Calculated properties

Nb2Co3Pd [C2] / PBEsol / cell volume V: 159.4 Å³ / number of atoms in the cell: 12